SnGeTe2, sheet, double layer, 180° relative rotation, Sn over a deeper Te site / DFT-HSE06 (remark: doubtful) / electron work function: 4.95 eV
orthorhombic NiLaC2 (100) surface [Amm2], NiC2-terminated, with La beneath / DFT-r2SCAN / electron work function: 5.30 eV
CoPt4 [I4/mmm], (001) surface, ending in Pt over Pt and Co / DFT-r2SCAN / electron work function: 5.80 eV
BaYPd2As2 [P-3m1], (10-10) surface, ending in PdAs over BaY / DFT-r2SCAN / electron work function: 4.07 eV
orthorhombic Al2ZrGe (112) surface [Pmma] / DFT-r2SCAN / electron work function: 4.08 eV
orthorhombic Bi2Ca3O7 (201) surface [Cmc21], terminated by half a layer of Bi, with Ca beneath / DFT-r2SCAN / electron work function: 3.69 eV
orthorhombic ZrSr11Ba24O36 (011) surface [Pmmm] / DFT-r2SCAN / electron work function: 2.23 eV
orthorhombic Ga2Mg5 (110) surface [Ibam], Mg-terminated, with Ga beneath / DFT-r2SCAN / electron work function: 3.76 eV
monoclinic Cu2Co (001) surface [P2/m], film thickness 18.5 Å / optB88-vdW / electron work function: 5.06 eV
tetragonal Sn2CdTb (111) surface [P4/mmm] / DFT-r2SCAN / electron work function: 3.99 eV
rhombohedral Zn17Th2 (10-11) surface [R-3m] / DFT-r2SCAN / electron work function: 3.97 eV
orthorhombic La5Si2Bi2 (110) surface [Cmce], La-terminated, with La and Si beneath / r²SCAN+rVV10 / electron work function: 2.72 eV